Calculated properties

Compound & Symmetry & System & Functional & Result \\
\hline
Rb2GeClBr3 & Immm & - & r2SCAN meta-GGA & atomic volume 35.0 Å3/atom \\
orthorhombic Sr$_2$Au$_2$Sn & Immm, #71 & - & r2SCAN meta-GGA & atomic volume 27.5 Å3/atom \\
triclinic lanthanum cobaltite & P$\bar{1}$, #2 & - & r2SCAN+U & E above hull 0.0 meV/atom \\
GaIn4As3Bi2 & R3m & on the lattice of GaIn4As3Sb2 & DFT (PBEsol) & wavenumber of the lowest-lying optical phonon at the Brillouin zone centre (negative if imaginary) 17.17 cm-1 \\
Nb2GeSe2 & R-3m & - & r2SCAN+D3(BJ) & atomic volume 20.6 Å3/atom \\
triclinic Te$_2$O$_3$F$_2$ & P$\bar{1}$, #2 & V$_{\mathrm{Te}}$, most favourable growth environment for this defect, position 2i, (x, y, z) = (0.12, 0.4, 0.22) & r2SCAN+rVV10 with HSE06 band edges & E$_{form}$ at the VBM (q = +2) 3.79 eV; E$_{form}$ at the VBM (q = 0) 4.67 eV; E$_{form}$ at the VBM (q = -1) 6.83 eV; E$_{form}$ at the VBM (q = -2) 8.99 eV; E$_{form}$ at the VBM (q = -3) 10.72 eV; E$_{form}$ at the VBM (q = -4) 12.78 eV \\
monoclinic TaCo$_5$ & C2/m, #12 & - & r2SCAN+rVV10 & density of states within about 0.2 eV of the Fermi energy 0.810 states/eV per atom; spin polarisation near the Fermi level -52.01 %; maximum spin magnetic moment on a single atom 1.762 μ_B \\
cubic Rb$_2$Pt & Fm$\bar{3}$m, #225 & - & r2SCAN meta-GGA & G 6 GPa; elastic modulus (E) 17 GPa \\
WIr2Pt & Ama2 & - & r2SCAN meta-GGA & resistivity–mean free path product along the worst axis 19.3 ×10⁻¹⁶ Ω m² \\
monoclinic La$_2$Ni$_2$O$_5$ & C2/c, #15 & - & r2SCAN+U & E above hull 92 meV/atom; crystal density 6.89 g/cm³ \\
monoclinic Ga$_4$Se$_3$S & Cm, #8 & Cm ordered phase, 44% dissimilar pairs & PET-OMat-S+D3(BJ) (machine-learned potential) & E$_{form}$ -0.59 eV per atom \\
orthorhombic Mg$_5$Ir$_6$Si & Immm, #71 & - & r2SCAN meta-GGA & mean Bader charge on magnesium atoms 1.62 e; mean Bader charge on iridium atoms -1.54 e; mean Bader charge on silicon atoms 1.14 e \\
YCu2As2O4Te2 & C2/m & - & r2SCAN meta-GGA & G 28.5 GPa; elastic modulus (E) 71.0 GPa; Poisson ratio (ν) 0.24; crystal density 5.77 g/cm³; modulus of hydrostatic compression 41.5 GPa; elastic anisotropy index Aᵁ 0.61 \\
tetragonal Rh$_4$In$_3$Ga & P4/mmm, #123 & (104) facet, top layer Rh$_4$In$_3$Ga, then Rh$_4$In$_3$Ga & r2SCAN meta-GGA & γ$_{surf}$ 1.26 J m⁻² \\
C12H24B2F8Na5NdO21 & R32 & - & r2SCAN+rVV10 & shortest H–O bond length 0.96 Å; shortest H–C bond length 1.10 Å; shortest C–O bond length 1.24 Å; shortest B–F bond length 1.39 Å; shortest Na–O bond length 2.28 Å; shortest Nd–O bond length 2.42 Å \\
monoclinic Cs$_3$AlGe$_2$O$_7$ & C2/c, #15 & (110) facet, top layer a half-occupied layer of Cs$_4$O$_2$, then Ge, from the bulk band edges & r2SCAN meta-GGA & surface ionization energy 4.08 eV \\
hexagonal Sc$_6$RhIn$_2$ & P$\bar{6}$2m, #189 & - & r2SCAN meta-GGA & incompressibility 74 GPa \\
monoclinic NaIrSeS & Cm, #8 & - & r2SCAN meta-GGA & atomic volume 19.1 Å3/atom \\
tetragonal CuAl$_2$(110)/WC-type MoP(10$\bar{1}$1) interface & - & - & r2SCAN+rVV10 & ideal work of separation 3.36 J m⁻²; minimum distance across the interface d$_{min}$ 2.32 Å; junction contact potential 0.15 eV \\
Li4RaSb2 & R-3m & - & revTPSS & atomic volume 25.6 Å3/atom \\
orthorhombic calcium selenate & Cmce, #64 & (010) facet, top layer O, then CaSeO$_2$, from the bulk band edges & HSE06 hybrid DFT & surface EA 3.30 eV \\
C1b MnCoSb & - & neutral V$_{\mathrm{Co}}$, in the cobalt-rich limit & r2SCAN meta-GGA & ΔE$_f$ 0.20 eV \\
KBiTe & P-3m1 & - & HSE06 with spin-orbit coupling & computed band gap 0.62 eV \\
monoclinic KVMoO$_6$ & Cc, #9 & - & r2SCAN meta-GGA & r2SCAN-calculated ε$_{inf}$ 4.52 \\